Computed values

r2SCAN+SOC predicts that lapieite (CuNiSbS3) (remark: The undoped crystal's own electrons and holes change the coefficient by 10 μV/K or more up to 10¹⁹ per cm³ at 600 K and up to 10²⁰ at 900 K, and the second set's often at heavier doping and lower temperature too. Those values hang on the gap, and on giving electrons and holes the same relaxation time. r2SCAN usually makes a gap too narrow) has a undoped Seebeck coefficient with scattering by density of states (300 K) of -412 μV/K, a undoped Seebeck coefficient with scattering by density of states (600 K) of -103 μV/K and a undoped Seebeck coefficient with scattering by density of states (900 K) of -37 μV/K.

r2SCAN+SOC predicts that Cs2Te2 (space group Pbam) (remark: The undoped crystal's own electrons and holes change the coefficient by 10 μV/K or more up to 10¹⁸ per cm³ at 900 K, and the second set's often at heavier doping and lower temperature too. Those values hang on the gap, and on giving electrons and holes the same relaxation time. r2SCAN usually makes a gap too narrow. HSE06 gives these bands a gap of 1.74 eV) has a undoped Seebeck coefficient with scattering by density of states (600 K) of 578 μV/K and a undoped Seebeck coefficient with scattering by density of states (900 K) of 296 μV/K.

HSE06+SOC predicts that Bi3Te2S (space group P-3m1) has a undoped Seebeck coefficient with scattering by density of states (300 K) of 79 μV/K and a undoped Seebeck coefficient with scattering by density of states (600 K) of 42 μV/K.

r2SCAN+SOC predicts that BaHgSn (space group P63/mmc) (remark: The undoped crystal's own electrons and holes change the coefficient by 10 μV/K or more up to 10²⁰ per cm³ at 300 K, up to 10²⁰ at 600 K and up to 10²⁰ at 900 K, and the second set's often at heavier doping and lower temperature too. Those values, of which some even have their sign reversed, hang on the overlap, and on giving electrons and holes the same relaxation time. r2SCAN can close a real gap) has a undoped Seebeck coefficient with scattering by density of states (300 K) of 57 μV/K, a undoped Seebeck coefficient with scattering by density of states (600 K) of 50 μV/K and a undoped Seebeck coefficient with scattering by density of states (900 K) of 38 μV/K.